First-principles data

Crystal  Symmetry  Functional  Result
Sr$_2$AuUS$_5$  Cmc2$_1$  r²SCAN  sizes of spin moments (with spin-orbit coupling, U) 1.31 μB; net spin moment (with spin-orbit coupling) 1.20 μB per formula unit
K$_2$PuAs$_2$O$_6$  C2/m  r²SCAN  sizes of spin moments (with spin-orbit coupling, Pu) 3.37 μB; net spin moment (with spin-orbit coupling) 3.83 μB per formula unit
KTl$_2$TcI$_8$  P2/m  r²SCAN+rVV10  sizes of spin moments (with spin-orbit coupling, Tc) 2.01 μB
KSr$_2$PuO$_5$  Immm  r²SCAN  sizes of spin moments (with spin-orbit coupling, Pu) 2.61 μB
Sr$_2$EuI$_6$  C2/m  r²SCAN+rVV10  sizes of spin moments (with spin-orbit coupling, Eu) 6.91 μB; net spin moment (with spin-orbit coupling) 6.98 μB per formula unit
RbK2UTe4  P2/m  r²SCAN+rVV10  sizes of spin moments (with spin-orbit coupling, U) 1.56 μB
K$_2$RaAm$_2$O$_7$  I4/mmm  r²SCAN  sizes of spin moments (with spin-orbit coupling, Am) 3.57 μB
Cu3TaNbO8  P1  r²SCAN  sizes of spin moments (with spin-orbit coupling, Cu) 0.67 μB
BaCeCuTeSe2  Cmcm  r²SCAN+rVV10  sizes of spin moments (with spin-orbit coupling, Ce) 1.02 μB
TlMnPuBr$_6$  P-31c  r²SCAN+U  sizes of spin moments (with spin-orbit coupling, Mn) 4.57 μB; sizes of spin moments (with spin-orbit coupling, Pu) 4.65 μB
CsAgMnTe$_2$  Cmme  r²SCAN+rVV10  sizes of spin moments (with spin-orbit coupling, Mn) 4.27 μB
Ra$_2$BiAmO$_6$  C2/m  r²SCAN  sizes of spin moments (with spin-orbit coupling, Am) 4.01 μB
Cm$_2$SiI$_2$  P-3m1  r²SCAN+rVV10  sizes of spin moments (with spin-orbit coupling, Cm) 6.62 μB; sizes of spin moments (with spin-orbit coupling, Si) 0.17 μB; net spin moment (with spin-orbit coupling) 13.68 μB per formula unit
V2FePt2  C2/m  r²SCAN  sizes of spin moments (with spin-orbit coupling, V) 1.43 μB; sizes of spin moments (with spin-orbit coupling, Fe) 2.89 μB; net spin moment (with spin-orbit coupling) 0.38 μB per formula unit
UNSe  P4/nmm  r²SCAN  sizes of spin moments (with spin-orbit coupling, U) 0.89 μB; sizes of spin moments (with spin-orbit coupling, Se) 0.14 μB; net spin moment (with spin-orbit coupling) 0.85 μB per formula unit
K3Y2US6  C2/m  r²SCAN+rVV10  sizes of spin moments (with spin-orbit coupling, U) 2.45 μB; net spin moment (with spin-orbit coupling) 2.88 μB per formula unit